r2SCAN predicts that BaSi₂B₂O₈ [P-3] has a crystallographic density Dx of 3.61 g/cm^3, a decomposition energy ΔEd (compound minus competing phases) of 11 meV per atom and an E_coh per atom of 6.56 eV per atom.